| Formula | Symmetry | Theory | Remark | Result |
|---|---|---|---|---|
| Zn6Ga2Al | P-1 | r²SCAN | metallic, and in good metals electrons carry most of the heat | Pugh's ratio B/G 3.82; longitudinal sound velocity 3.97 km/s; speed of sound (transverse waves) 1.75 km/s; mean sound velocity vm 1.98 km/s; Debye temperature θD 237 K; theoretical minimum κL 0.68 W m-1 K-1 |
| TiV2TaC4 | R3m | BLYP | - | near-Fermi-level density of states (DOS, window half-width ≈ 0.2 eV) 0.456 states/eV per atom |